Computed values

NiSc₂P in Amm2 by r2SCAN => volume of the conventional unit cell (Z = 2) 133.6 Å³, volume per atom 16.70 Å³